Calculated properties

With DFT-PBEsol, we obtain for Cr5Ni (space group No. 65) (remark: doubtful) a volume of the unit cell (Z = 2) of 134.4 Å³ and a volume per atom of 11.20 Å³. With DFT-r2SCAN, we obtain for ScB3N4 (space group Pm) a volume of the unit cell of 65.24 Å³ and a number of formula units Z of 1. With DFT-r2SCAN, we obtain for CsMnS4V (space group No. 82) a volume of the unit cell of 400.8 Å³, a number of formula units Z of 2 and a volume per atom of 28.63 Å³. With DFT-HSE06, we obtain for C2Mo3N3Ta2 (space group No. 187) a volume of the unit cell (Z = 1) of 103.7 Å³.